Calculated properties

Task: estimate the spin-polarised G0W0@HSE06 result for Fe3Ta2Mo2O12 [P1] (start: HSE06).
Answer: margin from the conduction edge up to the lowest empty d level by G0W0 from HSE06 0.00 eV